First-principles data

Compound; Symmetry; Theory; Volume of the unit cell [Å³]; Number of formula units Z
Au2 K1 Na1 O4; C2/m, #12; DFT-r2SCAN; 238.1; 2